DFT results

We ran r2SCAN+U on Gd₂Ni₂O₅ [P1̄] (remark: the magnetic order is undecided) and found that its saturation magnetisation μ_0M_s is 0.30 T and its FM stabilisation energy against the most favourable competing order is -47 meV per magnetic atom.
We ran r2SCAN+U+rVV10 on CoMn5O12 [C2/m] and found that its saturation magnetisation μ_0M_s is 1.00 T.
We ran r2SCAN+rVV10 on CuGa₂Cl₈ [P2₁/c] and found that its saturation magnetisation μ_0M_s is 0.042 T.
We ran r2SCAN on Ti₃Co₂Ga [P4/mmm] and found that its saturation magnetisation μ_0M_s is 0.39 T and its spin polarization P at the Fermi energy is 68 %.
We ran r2SCAN on Zr6CrAs2 [P-62m] and found that its saturation magnetisation μ_0M_s is 0.16 T and its spin polarization P at the Fermi energy is 35 %.
When Nb3WSe2S6 [Imm2] is calculated with r2SCAN+rVV10, the saturation magnetisation μ_0M_s is 0.092 T and the spin polarization P at the Fermi energy is -18 %.
We ran r2SCAN on Y3WC3 [Cmcm] and found that its saturation magnetisation μ_0M_s is 0.048 T and its spin polarization P at the Fermi energy is 18 %.
We ran r2SCAN+U on Cu₃RhF₈ [P1] and found that its saturation magnetisation μ_0M_s is 0.15 T.
We ran r2SCAN on Sc₃NbO [Pm3̄m] and found that its saturation magnetisation μ_0M_s is 0.14 T and its spin polarization P at the Fermi energy is -45 %.
When V₄O₃F₅ [Cm] is calculated with r2SCAN+U, the saturation magnetisation μ_0M_s is 0.77 T.
When LiNpSn₂Br₈ [P2/m] is calculated with r2SCAN+rVV10, the saturation magnetisation μ_0M_s is 0.12 T.
When LaFe12B6 [R-3m] is calculated with r2SCAN, the saturation magnetisation μ_0M_s is 1.48 T and the spin polarization P at the Fermi energy is -33 %.
We ran r2SCAN on NiRh₄Zn₂Ge [P4/mmm] and found that its saturation magnetisation μ_0M_s is 0.25 T and its spin polarization P at the Fermi energy is -33 %.
When FePd₅ [P6̄2m] is calculated with r2SCAN, the saturation magnetisation μ_0M_s is 0.67 T and the spin polarization P at the Fermi energy is -56 %.
When Mn2NbGa [P4/mmm] is calculated with r2SCAN, the saturation magnetisation μ_0M_s is 0.92 T and the spin polarization P at the Fermi energy is 11 %.
When Li4CrF7 [F-43m] is calculated with r2SCAN+U, the saturation magnetisation μ_0M_s is 0.25 T.